Formula  Space group  System  Theory  Remark  Result
tetragonal AcMg6In2  P4/mmm  -  r2SCAN  -  resistivity times mean free path along worst axis 19.0 ×10⁻¹⁶ Ω m²
L10 VIr  -  biaxial ε∥ = +0.5%, (100) plane  PBEsol  -  density of states within about 0.2 eV of the Fermi level 1.088 states/eV per atom; mean Fermi velocity 4.503 10⁵ m/s; energy relative to the unstrained cell 1.280 meV/atom; mean in-plane stress, positive in tension 2.958 GPa
Mg2Mn3O8  R-3m  -  r2SCAN+U  -  quadrupole coupling size (Mn) 20.5 MHz; highest NQR line (Mn) 5.79 MHz
cubic ScTiFe4  F-43m  -  r2SCAN  -  unscreened plasma energy of free electrons 3.57 eV; lowest plasmon 9.33 eV; plasmonic quality −ε1/ε2 at 633 nm 0.19; sunlight absorbed by an opaque piece 40 %; daylight through a 10 nm film 20 %; mean interband ε2 from 800 to 2500 nm 40
Y3Cu9Zn2  Immm  -  r2SCAN  -  unscreened plasma energy of free electrons 4.38 eV; least unscreened plasma energy over polarisations 3.82 eV; lowest plasmon 12.91 eV; plasmonic quality −ε1/ε2 at 633 nm 0.80; sunlight absorbed by an opaque piece 30 %; daylight through a 10 nm film 31 %
monoclinic ordered Sn0.5Ge0.5Te  Cm  -  r2SCAN+rVV10  -  bulk modulus 35 GPa
cubic MnNiRhSn  F-43m  Sn-119 Mossbauer data  r2SCAN  -  isomer shift against CaSnO3 or SnO2 (Sn) 1.25 mm/s; quadrupole splitting (Sn) 0.00 mm/s
melt-quenched amorphous Ni0.65Zn0.35  -  -  r2SCAN  a learned potential made the glass; some cells are partly ordered  density 8.70 g/cm³
rhombohedral Li3Cr3TiO8  R-3m  -  r2SCAN+U  -  formation energy -2.54 eV per atom
ordered lithium ferrite (LiFe5O8)  -  -  r2SCAN+U  -  rms displacement along one axis at 298 K (Li) 0.113 Å; rms displacement along one axis at 298 K (Fe) 0.065 Å; rms displacement along one axis at 298 K (O) 0.074 Å
orthorhombic Ta3Nb4Pd  Pmmm  -  r2SCAN  -  states at the Fermi level 0.89 per eV per atom
PbSiGe2  C2/m  -  HSE06  -  volume 26.0 Å³ per atom
tetragonal CaLuS2  P4/mmm  -  r2SCAN  -  density of states within about 0.2 eV of the Fermi level 0.252 states/eV per atom; mean Fermi velocity 8.768 10⁵ m/s; Drude plasma energy (mean over directions) 5.194 eV; Drude plasma energy (in the basal plane) 5.290 eV; Drude plasma energy (along c) 4.995 eV; resistivity times mean free path, ρλ (mean over directions) 16.78 10⁻¹⁶ Ω m²
orthorhombic Ba6Ag2In  Immm  -  r2SCAN  -  net magnetic moment 0.01 μB per atom
trigonal GeTe2  P-3m1  -  G0W0 from r2SCAN  -  lifetime of electrons at 2 eV by G0W0 12.9 fs; inelastic mean free path of electrons at 2 eV by G0W0 10.3 nm; inelastic mean free path of electrons at 5 eV by G0W0 2.3 nm; lifetime of holes at 2 eV by G0W0 4.2 fs; inelastic mean free path of holes at 2 eV by G0W0 4.7 nm
tetragonal Ba4Hf3O10  I4/mmm  600 K  r2SCAN  -  lattice thermal conductivity 2.4 W/(m K); isotopically pure lattice thermal conductivity 2.4 W/(m K); lattice thermal conductivity in 100 nm grains 2.1 W/(m K); lattice thermal diffusivity 0.96 mm²/s; isochoric heat capacity 2.55 MJ/(m³ K); heat capacity weighted anharmonic linewidth percent of frequency 6.1